Calculated properties

crystal & method & remark & valence offset (film less substrate) [eV] & conduction offset (film less substrate) [eV] \\
\hline
AlInAs2 (100) [zincblende (110)] deposited on GaSb (110) & HSE06 & not checked against measurements & -0.92 & -0.15 \\